elpasolite-type GaNaK₂F₆ [Fm3̄m] / r2SCAN+rVV10 / volume of the unit cell 543.6 Å³ / number of atoms in the cell 40
PtAu [P4/mmm] / EAM (force field) / unit cell volume 34.09 Å³ / number of formula units Z 1
CsHgTeO3 [R-3m] / r2SCAN / cell volume V (hexagonal axes) 887.4 Å³ / number of formula units Z 6
SnTlRh₄Mg₂ [R3̄m] / r2SCAN / unit cell volume (hexagonal axes, Z = 3) 379.2 Å³
ScNbSn [P4/nmm] / MACE-MPA-0 (machine-learned potential) / conventional cell volume 130.1 Å³ / number of atoms in the cell 6
Cu₄RhTa [F4̄3m] / r2SCAN-L / unit cell volume (24 atoms) 307.5 Å³
InPd₃ [Fm3̄m] / optB86b-vdW / cell volume (16 atoms) 257.3 Å³ / volume per atom 16.08 Å³
ZrAg₃KSe₄ [P4̄3m] / PBEsol / unit cell volume (9 atoms) 260.9 Å³
Sr₂KClF₄ [P4mm] / r2SCAN / cell volume V (Z = 1) 161.3 Å³ / volume per atom 20.16 Å³
ScNa₃Cl₆ [R3̄] / PBEsol / cell volume (hexagonal axes) 735.3 Å³ / number of formula units Z 3
SnCuYTe₃ [P2₁/m] / r2SCAN+rVV10 / unit cell volume 350.0 Å³ / number of atoms in the cell 12 / volume per atom 29.17 Å³
CuNiAl [P4mm] / BEEF-vdW / conventional cell volume 74.94 Å³ / number of atoms in the cell 6
AlBa₃O [Pm3̄m] / PBEsol+D3(BJ) / cell volume V 149.3 Å³ / number of formula units Z 1
SnInZr₄N₂ [P6̄m2] / WC / unit cell volume 137.0 Å³ / number of atoms in the cell 8
WMg₃N₄ [P4̄3m] / r2SCAN+rVV10 / cell volume V (Z = 1) 102.3 Å³
GaYBr₆ [Fm3̄m] / r2SCAN / unit cell volume (Z = 4) 1198 Å³
hexagonal diamond Si / Tersoff (force field) / cell volume V 80.14 Å³ / number of atoms in the cell 4
NiCoFe₂ [P4mm] / PET-OMat-S (machine-learned potential) / unit-cell volume (Z = 3) 137.4 Å³
Ti4N3 [R-3m] / r2SCAN / conventional cell volume (hexagonal axes) 224.1 Å³ / number of formula units Z 3 / volume per atom 10.67 Å³
Cd₂Mg₂Te₃S [Cm] / r2SCAN0 / volume of the conventional unit cell 497.0 Å³ / number of formula units Z 2 / volume per atom 31.07 Å³
GaSc₃N₄ [R3̄m] / PBE / unit cell volume (hexagonal axes) 265.9 Å³ / number of formula units Z 3 / volume per atom 11.08 Å³
Sn₂CdSe₃ [Immm] / SCAN / unit cell volume (Z = 2) 310.2 Å³
SrEuTi2O6 [Fm-3m] / PBEsol / unit cell volume 469.8 Å³ / number of formula units Z 4
GaCsSbH [P3m1] / PBEsol / conventional cell volume (4 atoms) 109.7 Å³
Sn3Ge3S2Se2Te2 [Cm] / PBEsol / volume of the unit cell (Z = 2) 600.5 Å³
ZnNa₂Ge₂Se₆ [I4/mcm] / r2SCANh / unit-cell volume (Z = 4) 1165 Å³ / volume per atom 26.48 Å³
Ni₄MgS₆ [R3̄] / PET-OMAD-S (machine-learned potential) / unit cell volume (hexagonal axes, 33 atoms) 469.1 Å³
Cd5S3SeTe [Imm2] / PBEsol / volume of the conventional unit cell 543.9 Å³ / number of atoms in the cell 20
Rh₈Ag₇NaS₁₆ [Cm] / r2SCANh / unit cell volume (Z = 2) 1235 Å³
GaAl₃Ca₄O₁₀ [C2/m] / SevenNet-l3i5 (machine-learned potential) / cell volume V (36 atoms) 434.0 Å³
ZrLi₂SiO₅ [P4/nmm] / r2SCAN+D4 / cell volume 195.5 Å³ / number of formula units Z 2
Gd₁₅PbO₂₄ [P1̄] / r2SCAN / conventional cell volume (Z = 2) 1265 Å³